CaO<sub>5</sub>Te<sub>2</sub> in No. 14 by revPBE+D3 -> cell volume V (Z = 4) 532.5 Å³
SrLaCoO4 in Cmcm by r2SCAN+U -> volume of the unit cell 355.6 Å³, number of atoms in the cell 28, volume per atom 12.70 Å³